Computed values

compound & space group & theory & remark & result \\
\hline
orthorhombic Al$_3$PAs$_2$ & No. 44 & PBE & - & conventional cell volume 271.8 Å³; number of atoms in the cell 12; volume per atom 22.65 Å³ \\
rhombohedral KLaSTe & No. 160 & WC & - & unit cell volume (hexagonal axes, Z = 3) 393.8 Å³; volume per atom 32.82 Å³ \\
PtMn3 & Pm-3m & PBE & not the ground state & volume of the conventional unit cell (4 atoms) 48.47 Å³; volume per atom 12.12 Å³ \\
alpha-Cs2CdI4 & P21/m & r2SCAN+rVV10 & - & cell volume V (14 atoms) 663.5 Å³; volume per atom 47.39 Å³ \\
rhombohedral Zr$_3$Ti$_2$Mn$_3$ & No. 160 & r2SCAN & - & cell volume (hexagonal axes, Z = 9) 1311 Å³ \\
monoclinic LiCrVO$_3$ & No. 5 & PBE+U & - & volume of the unit cell 228.0 Å³; number of atoms in the cell 24 \\
tetragonal Ti$_2$Au$_4$Ni$_2$B & No. 139 & HISS & - & volume of the conventional unit cell (Z = 2) 272.1 Å³ \\
tetragonal Au$_2$AgIn & No. 139 & HSE06 & - & cell volume (Z = 2) 148.1 Å³; volume per atom 18.51 Å³ \\
MoSSe & P-6m2 & PBE+D3(BJ) & - & volume of the conventional unit cell (6 atoms) 110.5 Å³ \\
rhombohedral VWCS & No. 160 & PET-MAD-S 1.6 (machine-learned potential) & - & volume of the unit cell (hexagonal axes, 12 atoms) 150.4 Å³ \\
tetragonal FePt$_2$Ni & No. 123 & LDA & not the ground state & volume of the conventional unit cell (Z = 1) 51.51 Å³ \\
rhombohedral ZnIn$_2$SnO$_6$ & No. 146 & HSE06 & - & cell volume V (hexagonal axes, Z = 3) 360.9 Å³ \\